formula  symmetry  method  result
Zn$_4$ZrY  Pmmm, No. 47  r2SCAN meta-GGA  Bader volume averaged over Y sites 15.8 Å3; Bader volume averaged over Zr sites 16.6 Å3; Bader volume averaged over Zn sites 19.4 Å3
ZrPtAl  P-62c  r2SCAN meta-GGA  V$_{zz}$(Zr) 5.53 ×10²¹ V/m²; Zr quadrupolar asymmetry parameter η$_Q$ 0.61; magnitude of C$_Q$(Zr) 23.5 MHz; highest Zr NQR frequency 6.64 MHz; V$_{zz}$(Al) 0.84 ×10²¹ V/m²; Al quadrupolar asymmetry parameter η$_Q$ 0.57